{"formula": "Ba2InSn8", "sg": "P-1, no. 2", "xc": "DFT-r2SCAN", "convex hull distance ΔE_hull [meV per atom]": 97, "atomisation energy per atom [eV per atom]": 3.25, "electronic DOS g(E_F) [per eV per atom]": 0.34, "band value of the electronic specific heat coefficient [mJ/(mol K²)]": 8.8, "ρ [g/cm^3]": 6.34, "ΔE_f with SOC [eV per atom]": -0.294}